compound  symmetry  system  method  result
Tl4Si5O12 (11-1)  C2/c, No. 15  terminated by Tl (out of TlSi) over O, O, 2 O, Si (out of TlSi) and Tl, from the bulk band edges  r2SCAN meta-GGA  surface ionization energy 5.88 eV
ZrW2Mn9  R-3m, No. 166  -  r2SCAN meta-GGA  states at the Fermi level 0.92 per eV per atom
LaScNi2Ga2  C2/m, No. 12  -  DFT-LDA  density of states within about 0.4 eV of the Fermi level 0.787 states/eV per atom
InSnP14  Pnma, No. 62  -  r2SCAN meta-GGA  states at the Fermi level 0.34 per eV per atom